{"compound": "strontium bismuth vanadium oxide Sr2BiVO6", "space_group": "Cmc21", "system": "(130) slab", "method": "r2SCAN", "surface ionization potential (IP) [eV]": 4.79}
{"compound": "BSe", "system": "sheet, two layers, turned 180°, Se over Se", "method": "r2SCAN+rVV10", "ionization potential (IP) [eV]": 5.78}
{"compound": "Ag2Ga2Te3Se", "space_group": "C2", "system": "(11-1) slab, Se termination above AgGa, from the bulk band edges", "method": "r2SCAN+rVV10", "surface ionization potential (IP) [eV]": 5.26}
{"compound": "Mg3Te2Se", "space_group": "Cc", "system": "(010) slab, MgTeSe termination above Mg, from the bulk band edges", "method": "HSE06", "surface ionization potential (IP) [eV]": 6.40}
{"compound": "ZnMnSi2O6", "space_group": "C2/c", "system": "(110) slab, O termination above Mn, from the bulk band edges", "method": "r2SCAN+U", "surface ionization potential (IP) [eV]": 6.42}
{"compound": "magnesium niobium oxide MgNb3O8", "space_group": "Cm", "system": "(40-1) slab, 0.5 O (out of 2 O) termination above O, from the bulk band edges", "method": "HSE06", "surface ionization potential (IP) [eV]": 4.54}
{"compound": "FeRuO4", "space_group": "P21/c", "system": "(001) surface, ending in 2 O over FeRu, from the bulk band edges", "method": "r2SCAN", "surface ionization potential (IP) [eV]": 6.15}
{"compound": "Ag2GeS3", "space_group": "Cc", "system": "(010) surface, 12.1 Å film", "method": "PBEsol", "surface ionization potential (IP) [eV]": 5.68}
{"compound": "potassium tetrathioarsenate", "space_group": "Pnma", "system": "(010) slab", "method": "r2SCAN", "surface ionization potential (IP) [eV]": 4.43}
{"compound": "In3AlO6", "space_group": "R-3", "system": "(10-11) surface, ending in half a plane of In over O and InO2, from the bulk band edges", "method": "HSE06", "surface ionization potential (IP) [eV]": 7.46}
{"compound": "potassium bismuth disulfide", "space_group": "P-3m1", "system": "(11-20) slab, 8.1 Å thick", "method": "LAK", "surface ionization potential (IP) [eV]": 4.70}
{"compound": "VBO4", "space_group": "I-4", "system": "(100) slab", "method": "r2SCAN+rVV10", "surface ionization potential (IP) [eV]": 8.97}
{"compound": "MgFeSi2O6", "space_group": "C2/c", "system": "(001) slab, O termination above O, O and Si, from the bulk band edges", "method": "HSE06", "surface ionization potential (IP) [eV]": 5.36}
{"compound": "C4H16I4N2O2Pb", "space_group": "P21/c", "system": "(100) slab, OH termination above H, H and H, from the bulk band edges", "method": "HSE06", "surface ionization potential (IP) [eV]": 5.87}
{"compound": "Zn2GeSiP4", "space_group": "I-4", "system": "(101) slab, P termination above Zn, from the bulk band edges", "method": "HSE06", "surface ionization potential (IP) [eV]": 6.01}
{"compound": "potassium beryllium phosphide K4BeP2", "space_group": "R-3m", "system": "(11-20) slab, 8.3 Å thick", "method": "HSEsol", "surface ionization potential (IP) [eV]": 2.90}
{"compound": "CuMg2(PO4)2", "space_group": "P-1", "system": "(011) surface, ending in Mg over O, from the bulk band edges", "method": "r2SCAN", "surface ionization potential (IP) [eV]": 6.84}
{"compound": "yttrium indate", "space_group": "R-3", "system": "(01-12) slab", "method": "r2SCAN+rVV10", "surface ionization potential (IP) [eV]": 5.30}
{"compound": "Ba2La(CO3)3F", "space_group": "P21/m", "system": "(001) surface, ending in BaF over 2 O, from the bulk band edges", "method": "HSE06", "surface ionization potential (IP) [eV]": 5.66}
{"compound": "silver copper thallium chloride AgCuTl2Cl6", "space_group": "I4/mmm", "system": "(100) slab, 6.9 Å thick", "method": "r2SCAN", "surface ionization potential (IP) [eV]": 6.73}
{"compound": "SnGe2Si2", "space_group": "C2/m", "system": "(001) slab, slab thickness 11.0 Å, H-passivated", "method": "PBEsol", "surface ionization potential (IP) [eV]": 4.50}
{"compound": "Ga5NAs4", "space_group": "Imm2", "system": "(100) surface, 7.7 Å film", "method": "BEEF-vdW", "surface ionization potential (IP) [eV]": 5.44}
{"compound": "Hf2Ru3Sb2", "space_group": "R3m", "system": "(01-12) surface, ending in half a plane of Ru over 2 Hf, from the bulk band edges", "method": "r2SCAN", "surface ionization potential (IP) [eV]": 3.56}
{"compound": "Al2BiP", "space_group": "I-42d", "system": "(110) surface", "method": "r2SCAN+rVV10", "surface ionization potential (IP) [eV]": 5.13}
{"compound": "Rb3Sb2Br9", "space_group": "P-3m1", "system": "(10-11) slab, a half layer of Br termination above RbBr, from the bulk band edges", "method": "HSE06", "surface ionization potential (IP) [eV]": 5.78}
{"compound": "BaUTiO6", "space_group": "P21/c", "system": "(100) surface, ending in Ba over O, from the bulk band edges", "method": "HSE06", "surface ionization potential (IP) [eV]": 6.35}
{"compound": "CuInSeS", "space_group": "I212121", "system": "(110) slab, S termination above CuIn, from the bulk band edges", "method": "HSE06", "surface ionization potential (IP) [eV]": 5.69}
{"compound": "Ba2HgAsSb", "space_group": "P21/m", "system": "(010) slab, 7.1 Å thick", "method": "PBEsol", "surface ionization potential (IP) [eV]": 3.41}
{"compound": "BiCuPtS3", "space_group": "P212121", "system": "(001) surface, ending in Cu over 2 S, from the bulk band edges", "method": "r2SCAN", "surface ionization potential (IP) [eV]": 5.04}
{"compound": "gallium aluminum phosphide GaAlP2", "space_group": "C2/m", "system": "(100) slab, 19.3 Å thick", "method": "TASK", "surface ionization potential (IP) [eV]": 4.78}
{"compound": "yttrium diselenide", "space_group": "P21/c", "system": "(100) slab, Se termination above Y, from the bulk band edges", "method": "r2SCAN", "surface ionization potential (IP) [eV]": 5.32}
{"compound": "Ca4SiN4", "space_group": "P21/c", "system": "(001) slab, Ca termination above N, from the bulk band edges", "method": "r2SCAN", "surface ionization potential (IP) [eV]": 1.98}